DFT results

Within a calculation of effective masses (r2SCAN on HSE06's structure, without spin-orbit coupling), Tl3OCl [P63/mmc] is found to have an avg. mh* of 0.60 m₀, a m*_DOS,e of 0.97 m₀, an effective electron mass mn* in the direction of lowest mass of 0.25 m₀, a largest principal value of the conduction-band effective mass tensor of 1.75 m₀, an energy separation to the next conduction band at the CBM of 0.43 eV and a hole DOS mass of 1.56 m₀.